Task: estimate the HSE06 with spin–orbit coupling result for hole transport in tetragonal PbZrO4 (#109).
Answer: Seebeck coefficient at 600 K (doping 1e+18 per cm³) 673 μV/K, Seebeck coefficient at 600 K (doping 1e+19 per cm³) 475 μV/K, Seebeck coefficient at 600 K (doping 1e+20 per cm³) 282 μV/K and Seebeck coefficient at 600 K (doping 1e+21 per cm³) 129 μV/K

Task: estimate the HSE06 with spin–orbit coupling result for hole transport in rhombohedral Rh3InPbS2 (#166).
Answer: highest power factor over relaxation time (300 K) 2.0 ×10¹⁰ W/(m K² s), highest power factor over relaxation time (600 K) 5.8 ×10¹⁰ W/(m K² s) and highest power factor over relaxation time (900 K) 9.3 ×10¹⁰ W/(m K² s)